Computed values

DFT-HSE06 run on LiBaScSe3 [Cmcm, no. 63] finished: calculated least direct gap = 2.20 eV, calculated band gap with spin-orbit coupling = 1.84 eV, calculated least direct gap with spin-orbit coupling = 2.15 eV
DFT-HSE06 run on WBO4 [I4_1/amd, no. 141] finished: calculated least direct gap = 2.49 eV, calculated band gap with spin-orbit coupling = 1.90 eV
DFT-HSE06 run on Lu3V8PO24 [P1, no. 1] finished: calculated least direct gap = 2.58 eV, density = 5.55 g/cm³
DFT-HSE06 run on Rb2Ag2HfTe4 [C222, no. 21] finished: calculated least direct gap = 2.33 eV, calculated band gap with spin-orbit coupling = 2.04 eV, calculated least direct gap with spin-orbit coupling = 2.29 eV
DFT-HSE06 run on Ca3FeO4 [Pmmm, no. 47] finished: calculated least direct gap = 2.38 eV
DFT-HSE06 run on (NH4)2B12H12 [Fm-3, no. 202] finished: calculated least direct gap = 7.06 eV, calculated band gap with spin-orbit coupling = 7.03 eV
GW (G0W0@r²SCAN) run on HgBeS2 [I-42d, no. 122] finished: calculated least direct gap = 2.79 eV, quasiparticle weight at valence top = 0.77, quasiparticle weight at conduction bottom = 0.79, calculated band gap with spin-orbit coupling = 2.78 eV, calculated least direct gap with spin-orbit coupling = 2.78 eV
DFT-HSE06 run on TlPbGaS3 [Cmcm, no. 63] finished: calculated least direct gap = 1.83 eV, calculated band gap with spin-orbit coupling = 1.39 eV, calculated least direct gap with spin-orbit coupling = 1.53 eV
DFT-HSE06 run on K4NaInS4 [I222, no. 23] finished: calculated least direct gap = 3.56 eV, calculated band gap with spin-orbit coupling = 3.54 eV
DFT-HSE06 run on C8H11N3O4 [P2_1, no. 4] finished: calculated least direct gap = 4.03 eV, calculated band gap with spin-orbit coupling = 3.93 eV
DFT-HSE06 run on Cd4TeSe3 [Pmm2, no. 25] finished: calculated least direct gap = 1.28 eV, calculated band gap with spin-orbit coupling = 1.14 eV
r²SCAN+rVV10 run on Sr2CaS3 [P-3m1, no. 164] finished: calculated least direct gap = 3.38 eV
r²SCAN+U run on huntite-type CeFe3(BO3)4 finished: calculated least direct gap = 0.80 eV
DFT-HSE06 run on Ag2CdSiTe4 [I-4, no. 82] finished: calculated least direct gap = 1.44 eV
DFT-HSE06 run on Gd3ReO8 [P2_1/c, no. 14] finished: calculated least direct gap = 3.08 eV, calculated band gap with spin-orbit coupling = 2.97 eV
DFT-HSE06 run on Ba2La2CoTe2O12 [R-3] finished: calculated least direct gap = 4.05 eV, calculated band gap with spin-orbit coupling = 4.01 eV